First-principles data

With r2SCAN+rVV10 with HSE06 band edges, we obtain for the Zn self-interstitial in MgZn2Te3 (No. 9) (remark: further charges may be stable) a zero-phonon energy for electron capture at a centre of charge +2 of 1.31 eV, a Franck-Condon shift dFC for capture of an electron by a center of charge +2 of 0.38 eV, an Eem (radiative e⁻ capture, initial charge +2) of 0.93 eV and a luminescence band width at 300 K for capture of an electron by the defect with charge +2 of 0.33 eV.

With r2SCAN with HSE06 band edges, we obtain for Cd vacancy in Cd3BeS4 (I-42m) (site 2a at 0 0 0) a zero-phonon energy for electron capture at a centre of charge -1 of 1.38 eV, a Franck-Condon shift dFC for capture of an electron by a center of charge -1 of 0.53 eV, an avg. phonon energy (e⁻ capture at q = -1) of 35 meV, a lower bound on the HR factor for electron capture at charge -1 of 15.2, a classical barrier height Eb for radiationless electron capture at defect charge -1 of 0.34 eV and an Eem (radiative e⁻ capture, initial charge -1) of 0.85 eV.

Calculations on a Mg-on-Ho substitution in Ba2Ho(BO3)2Cl (No. 11) with r2SCAN with HSE06 band edges (remark: further charges may be stable) yield a zero-phonon energy for electron capture at a centre of charge 0 of 4.32 eV, a Franck-Condon shift dFC for capture of an electron by a center of charge 0 of 1.31 eV, an avg. phonon energy (e⁻ capture at q = 0) of 76 meV, a lower bound on the HR factor for electron capture at charge 0 of 17.4, a classical barrier height Eb for radiationless electron capture at defect charge 0 of 1.73 eV and an Eem (radiative e⁻ capture, initial charge 0) of 3.01 eV.

Calculations on P on the Zn site in Mg2ZnP2 (No. 156) with r2SCAN with HSE06 band edges yield a ZPL energy for hole capture by the -2 charge state of 0.87 eV, a lattice reorganization energy λ (h⁺ capture, initial q = -2) of 0.46 eV, an average vibrational quantum for hole capture by a center of charge -2 of 21 meV, a lower-bound estimate of the Huang–Rhys parameter S for hole trapping in charge state -2 of 21.9, a classical NMP hole-capture barrier (initial charge state -2) of 0.10 eV and a free-to-bound emission peak (radiative hole capture, initial q = -2) of 0.42 eV.

With r2SCAN with HSE06 band edges, we obtain for Mg vacancy in Mg2TaN3 (C2/m) (site 2d at 0 0.5 0.5) a zero-phonon energy for electron capture at a centre of charge +4 of 1.21 eV, a Franck-Condon shift dFC for capture of an electron by a center of charge +4 of 0.85 eV, an avg. phonon energy (e⁻ capture at q = +4) of 90 meV, a lower bound on the HR factor for electron capture at charge +4 of 9.4 and a classical barrier height Eb for radiationless electron capture at defect charge +4 of 0.04 eV.

With HSE, we obtain for a B-on-Sn substitution in cassiterite (stannic oxide) a zero-phonon energy for electron capture at a centre of charge 0 of 1.40 eV, a Franck-Condon shift dFC for capture of an electron by a center of charge 0 of 1.18 eV, an avg. phonon energy (e⁻ capture at q = 0) of 61 meV, a lower bound on the HR factor for electron capture at charge 0 of 19.2 and a classical barrier height Eb for radiationless electron capture at defect charge 0 of 0.01 eV.

Calculations on Al on the Ca site in titanite-type CaAlTaO5 with r2SCAN with HSE06 band edges yield a ZPL energy for hole capture by the 0 charge state of 4.54 eV, a lattice reorganization energy λ (h⁺ capture, initial q = 0) of 1.39 eV, an average vibrational quantum for hole capture by a center of charge 0 of 59 meV, a lower-bound estimate of the Huang–Rhys parameter S for hole trapping in charge state 0 of 23.4, a classical NMP hole-capture barrier (initial charge state 0) of 1.80 eV and a free-to-bound emission peak (radiative hole capture, initial q = 0) of 3.15 eV.

With r2SCAN with HSE06 band edges, we obtain for O vacancy in BaPd(PO4)2 (C2/m) (site 4i at 0.32 0 0.88) (remark: further charges may be stable) a zero-phonon energy for electron capture at a centre of charge +2 of 1.60 eV.

With r2SCAN with HSE06 band edges, we obtain for Sb on Ge's site in Hf3GeO8 (P-43m) a ZPL energy for hole capture by the -1 charge state of 4.08 eV, a lattice reorganization energy λ (h⁺ capture, initial q = -1) of 1.13 eV, an average vibrational quantum for hole capture by a center of charge -1 of 71 meV, a lower-bound estimate of the Huang–Rhys parameter S for hole trapping in charge state -1 of 15.8 and a free-to-bound emission peak (radiative hole capture, initial q = -1) of 2.94 eV.

With r2SCAN+rVV10 with HSE06 band edges, we obtain for a N-on-S substitution in Ba2HfSe2S2 (No. 139) (remark: further charges may be stable) a zero-phonon energy for electron capture at a centre of charge 0 of 0.80 eV, a Franck-Condon shift dFC for capture of an electron by a center of charge 0 of 0.60 eV, an avg. phonon energy (e⁻ capture at q = 0) of 18 meV, a lower bound on the HR factor for electron capture at charge 0 of 33.5 and a classical barrier height Eb for radiationless electron capture at defect charge 0 of 0.02 eV.

With r2SCAN with HSE06 band edges, we obtain for a Mg-on-Ga substitution in LiGaSi2O6 (No. 15) (remark: further charges may be stable; The perfect crystal gains by a distortion that a defect or a carrier set off in another calculation, so it is probably unstable at 0 K, and these numbers are for the undistorted form) a zero-phonon energy for electron capture at a centre of charge 0 of 4.60 eV, a Franck-Condon shift dFC for capture of an electron by a center of charge 0 of 1.45 eV, an avg. phonon energy (e⁻ capture at q = 0) of 82 meV, a lower bound on the HR factor for electron capture at charge 0 of 17.6, a classical barrier height Eb for radiationless electron capture at defect charge 0 of 1.71 eV and an Eem (radiative e⁻ capture, initial charge 0) of 3.15 eV.

Calculations on the O self-interstitial in scheelite lanthanum niobate with r2SCAN with HSE06 band edges yield a zero-phonon energy for electron capture at a centre of charge 0 of 3.07 eV and a Franck-Condon shift dFC for capture of an electron by a center of charge 0 of 2.77 eV.